Computed values

Task: estimate the r2SCAN+U result for Fe1 In2 Li3 O6 (C2/m).
Answer: cell volume V (24 atoms) 248.4 Å³

Q: What does r2SCAN give for Dy6 O12 Te1 (R-3)?
A: The cell volume V (hexagonal axes, Z = 3) is 770.6 Å³.

Task: estimate the r2SCAN result for Cu2 Mn1 O4 Sn1 (P2/m).
Answer: cell volume V (Z = 1) 103.6 Å³ and volume per atom 12.95 Å³

Q: What does PBEsol give for Ga1 Ni1 W1 (Cmmm)?
A: The cell volume V (Z = 4) is 160.6 Å³ and the volume per atom is 13.39 Å³.

Task: estimate the PBEsol result for Au3 Ti1 (I4/mmm).
Answer: cell volume V 132.5 Å³ and number of atoms in the cell 8

Q: What does r2SCAN+rVV10 give for S1 Se2 Ti2 (R-3m)?
A: The cell volume V (hexagonal axes) is 286.8 Å³ and the number of atoms in the cell is 15.

Task: estimate the PBEsol result for Ga3AlAs4 (P3m1).
Answer: cell volume V 184.0 Å³, number of formula units Z 1 and volume per atom 23.00 Å³

Q: What does r2SCAN give for Ni1 Sb2 Zn1 (P-3m1)?
A: The cell volume V (4 atoms) is 78.68 Å³ and the volume per atom is 19.67 Å³.

Task: estimate the EAM (force field) result for Fe1 Pd1 Pt5 (Cm).
Answer: cell volume V 200.3 Å³ and number of formula units Z 2

Q: What does SevenNet-0 (machine-learned potential) give for B2 Fe1 Ni1 (Pmn2₁) (remark: doubtful: it relaxed to a cell whose proportions differ from the given one's by over 8%)?
A: The cell volume V is 64.22 Å³, the number of formula units Z is 2 and the volume per atom is 8.027 Å³.

Q: What does PET-OMAD-S (machine-learned potential) give for Al2 Ga1 In1 O6 (R3)?
A: The cell volume V (hexagonal axes) is 294.7 Å³ and the number of atoms in the cell is 30.

Task: estimate the PET-OMat-S (machine-learned potential) result for RuCoNi2 (R-3m).
Answer: cell volume V (hexagonal axes) 141.2 Å³, number of formula units Z 3 and volume per atom 11.77 Å³

Task: estimate the PBEsol result for Ga1 Hf1 Mg2 (P4/mmm).
Answer: cell volume V 75.01 Å³ and number of formula units Z 1

Task: estimate the PBEsol result for As1 Cs2 Li4 Sb1 (Pmm2).
Answer: cell volume V (8 atoms) 229.0 Å³

Q: What does r2SCAN give for Al6 La2 Ni11 (R-3m)?
A: The cell volume V (hexagonal axes, 57 atoms) is 792.9 Å³.

Q: What does r2SCAN give for O8 Si1 Ti3 (I-42m)?
A: The cell volume V (Z = 2) is 222.2 Å³ and the volume per atom is 9.260 Å³.

Task: estimate the BLYP+D3 result for Ba2 I2 S1 Se1 (C2).
Answer: cell volume V (12 atoms) 459.1 Å³

Task: estimate the PET-MAD-S 1.6 (machine-learned potential) result for B2 In1 O6 Sc1 (R-3).
Answer: cell volume V (hexagonal axes) 307.3 Å³ and number of atoms in the cell 30

Task: estimate the HSEsol result for I1 Mo1 S1 (F-43m).
Answer: cell volume V (48 atoms) 1079 Å³

Q: What does r2SCAN+rVV10 give for As1 In2 P1 Sr1 (P2₁/m)?
A: The cell volume V (Z = 4) is 533.8 Å³ and the volume per atom is 26.69 Å³.

Q: What does r2SCAN give for Zr3RhSe (Cmcm)?
A: The cell volume V (Z = 4) is 417.6 Å³.

Task: estimate the PBE result for In2 P1 Sb1 (R3m).
Answer: cell volume V (hexagonal axes, 12 atoms) 379.0 Å³

Task: estimate the MACE-MPA-0 (machine-learned potential) result for rhombohedral elemental antimony (remark: doubtful: it relaxed to a cell whose proportions differ from the given one's by over 8%).
Answer: cell volume V (hexagonal axes) 194.2 Å³ and number of atoms in the cell 6

Task: estimate the r2SCAN result for Heusler LuNi₂Sn.
Answer: cell volume V (Z = 4) 255.0 Å³